Computed values

- rhombohedral K$_2$Mg(CO$_3$)$_2$ (potassium magnesium carbonate) (space group R$\bar{3}$m): BSE on r²SCAN linear dichroism of the C K edge 26.00 Mb, depth of the C K edge's first peak under the conduction band by the Bethe-Salpeter equation 6.0 eV